Simulation summary

In2Te3 (C2/m, no. 12) by r2SCAN+rVV10 -> bulk modulus divided by modulus of rigidity 3.75, longitudinal elastic wave velocity (v_l) 2.16 km s⁻¹, shear wave velocity 0.96 km s⁻¹, average sound velocity 1.08 km s⁻¹, Debye characteristic temperature 98 K, theoretical minimum κ_L 0.21 W/(m·K); vs measured: In2Te3 (F-43m): longitudinal speed of sound 2.56 km/s; In2Te3 (α, F-43m): Debye temperature 159 K (polycrystal, from elastic constants, sound velocities)